Simulation summary

Task: estimate the r²SCAN+rVV10 result for stannite copper cobalt tin selenide.
Answer: magnetic moment 0.00 μB/formula unit

Q: What does DFT-r2SCAN give for TcNb2 (space group I4/mmm, #139)?
A: The magnetic moment is 0.00 μB/formula unit.

Task: estimate the PBE+U result for marcasite-type iron diselenide (space group Pnnm, #58) (remark: in its own antiferromagnetic order).
Answer: magnetic moment 0.00 μB/formula unit

Task: estimate the r²SCAN+rVV10 result for TiSiTe (space group P4/nmm, #129).
Answer: magnetic moment 0.00 μB/formula unit

Task: estimate the r²SCAN+rVV10 result for YBa7O8 (space group Fm-3m, #225).
Answer: magnetic moment 0.00 μB/formula unit

Task: estimate the DFT-r2SCAN result for BeCN2 (space group R-3c, #167).
Answer: magnetic moment 0.00 μB/formula unit

Task: estimate the DFT-r2SCAN result for In2PtY8 (space group C2/m, #12).
Answer: magnetic moment 0.00 μB/formula unit

Q: What does DFT-r2SCAN give for PtCa2N2 (space group I4/mmm, #139)?
A: The magnetic moment is 0.00 μB/formula unit.

Task: estimate the DFT-PBEsol result for TiZnSn (space group P63/mmc) (remark: another spin order may be lower).
Answer: magnetic moment 0.70 μB/formula unit

Q: What does DFT-r2SCAN give for BeMg3S4 (space group Pmn21, #31)?
A: The magnetic moment is 0.00 μB/formula unit.

Task: estimate the BLYP result for HgGdCsSe3 (space group Cmcm, #63) (remark: in its own antiferromagnetic order).
Answer: magnetic moment 0.00 μB/formula unit

Task: estimate the DFT-r2SCAN result for YSr4CsAs4 (space group C2/m, #12).
Answer: magnetic moment 0.00 μB/formula unit

Q: What does r²SCAN+rVV10 give for SnIn2MgP4 (space group I-42m, #121)?
A: The magnetic moment is 0.00 μB/formula unit.

Task: estimate the r²SCAN+U+rVV10 result for V7RuAu8O32 (space group Cmm2, #35).
Answer: magnetic moment 0.00 μB/formula unit

Task: estimate the DFT-r2SCAN result for AuPt2Mn (space group P4/mmm, #123) (remark: the magnetic order is undecided).
Answer: magnetic moment 4.50 μB/formula unit

Q: What does DFT-PBEsol give for CeCuGe (space group P63/mmc)?
A: The magnetic moment is 0.93 μB/formula unit.

Q: What does r²SCAN+rVV10 give for Ag2S3O10 (space group C2)?
A: The magnetic moment is 0.00 μB/formula unit.

Q: What does r²SCAN+rVV10 give for PbNaAt3 (space group Imm2, #44)?
A: The magnetic moment is 0.00 μB/formula unit.

Task: estimate the DFT-r2SCAN result for CeTeCl (space group P4/nmm, #129) (remark: other calculations of this phase find no net moment).
Answer: magnetic moment 1.00 μB/formula unit

Task: estimate the DFT-r2SCAN result for YMgFe4 (space group F-43m).
Answer: magnetic moment 9.14 μB/formula unit

Q: What does DFT-r2SCAN give for Ti4CSb2 (space group I4/mmm)?
A: The magnetic moment is 0.00 μB/formula unit.

Task: estimate the r²SCAN+U+rVV10 result for MnPb2SrBr8 (space group P2/m, #10).
Answer: magnetic moment 0.00 μB/formula unit

Q: What does DFT-HSE06 give for ZnHgSi2P4 (space group I-4, #82)?
A: The magnetic moment is 0.00 μB/formula unit.

Q: What does vdW-DF3-opt2 give for Hg2P2Se6 (space group C2/m, #12)?
A: The magnetic moment is 0.00 μB/formula unit.

Task: estimate the DFT-PBE result for CuNa5O2S (space group P4/mmm, #123).
Answer: magnetic moment 0.00 μB/formula unit

Q: What does v2-sregTM give for Co5Ge (space group P2/m) (remark: another spin order may be lower)?
A: The magnetic moment is 7.53 μB/formula unit.

Q: What does DFT-r2SCAN give for Ni6Y12Ge (space group Im-3, #204) (remark: the magnetic order is undecided)?
A: The magnetic moment is 1.54 μB/formula unit.

Q: What does DFT-PBE give for ReMoS4 (space group P-6m2, #187) (remark: another spin order may be lower)?
A: The magnetic moment is 0.63 μB/formula unit.

Q: What does DFT-HSE06 give for Al2AcLaO6 (space group P4/mmm, #123)?
A: The magnetic moment is 0.00 μB/formula unit.

Q: What does r²SCANh give for cadmium germanium nitride (space group Pna21, #33)?
A: The magnetic moment is 0.00 μB/formula unit.

Task: estimate the DFT-r2SCAN result for Cu8Ni2RhRu (space group I4/mmm, #139) (remark: doubtful; another spin order may be lower).
Answer: magnetic moment 2.38 μB/formula unit

Task: estimate the r²SCAN+U result for NiMnF4 (space group I41md).
Answer: magnetic moment 0.00 μB/formula unit